Simulation summary

At the r²SCAN+rVV10 level, CsH2Rb (P4/mmm, #123) shows a cell volume of 116.0 Å³, a number of atoms in the cell of 4 and a volume per atom of 29.01 Å³. According to HSE06, Mn5Ni (P-62m, #189) has a cell volume (Z = 1) of 60.65 Å³ and a volume per atom of 10.11 Å³. According to PBEsol, GePW2 (P4mm, #99) has a cell volume of 57.36 Å³ and a number of formula units Z of 1. According to r²SCAN, C15 Al2Sc has a cell volume of 431.5 Å³ and a number of formula units Z of 8.